formula; symmetry; case; method; remark; result
Mo₂Nb₃Ta₂; R-3m; -; PBEsol + SOC; -; "superconducting energy gap 0.41 meV; relative spread of SC gap values 38 %; London penetration length 39 nm; superconducting coherence length 170 nm; renormalized Sommerfeld coefficient γ_0(1 + λ_ep) 26 mJ/(K² mol of formula units); DOS at E_F summed over both spin channels 1.00 per eV per atom"
Cs3Ti2Cl9; P63/mmc; -; r2SCAN+U+rVV10; -; D_calc 3.35 g/cm3
amorphous Sc2O3; -; Si on Sc's site; DFT-HSE06; "this method failed its lab check; a learned potential made the glass"; standard deviation of the thermodynamic transition level ε(+1/-1) with respect to the VBM, over sites 0.16 eV
FeDyO₃ orthoferrite; -; -; r2SCAN+U; -; separation of the two highest valence bands in the VBM spin channel 0.00 eV
La2AgZn2; P4/mbm; -; DFT-r2SCAN; -; resistivity–mean free path product along the worst axis 21.2 ×10⁻¹⁶ Ω m²
Al₄PtRh₃; Pmmm; -; DFT-HSE06; -; calculated band gap 0.0 eV
BaGe2As2; P42mc; temperature: 300; Boltzmann equation in PET-MAD, on a structure that the potential relaxed and DFT didn't; -; "coherence fraction κ_C/κ_L at 300 K (MLIP, BTE) 9.00 %; relative contribution of four-phonon processes to the scattering of heat-carrying modes at 300 K, from the Boltzmann transport equation with a machine-learned potential 9.8 %; phonon mean free path at which the normalized cumulative κ_L reaches 0.5 (BTE with an MLFF, T = 300 K) 33.0 nm; a-axis lattice thermal conductivity at 300 K (BTE, machine-learned potential) 1.45 W m⁻¹ K⁻¹; κ_ph,b (300 K, MLIP + BTE) 1.45 W m⁻¹ K⁻¹; c-axis lattice thermal conductivity at 300 K from the Boltzmann transport equation with a machine-learned potential 1.51 W m⁻¹ K⁻¹"
NbRhBa₂O₆; P6₃/mmc; -; DFT-r2SCAN; -; "average on-site IFC (Ba) 96 N/m; average on-site IFC (Rh) 500 N/m; average on-site IFC (Nb) 457 N/m; average on-site IFC (O) 190 N/m"
C₂H₆OSe; P-1; -; r2SCAN+rVV10; -; E_form -0.2 eV/atom
Ti5ZnGa4; P4/mmm; -; DFT-r2SCAN; -; "d_NN(Ti–Zn) 2.78 Å; Ga–Ga nearest-neighbor distance 2.80 Å; d_NN(Ti–Ga) 2.80 Å"
RhPt2Au; R-3m; -; DFT-r2SCAN; -; DOS at E_F with SOC 1.07 per eV per atom
Zn₃Rh₄La₂; Cmce; -; DFT-r2SCAN; -; "G 37 GPa; E-modulus 101 GPa"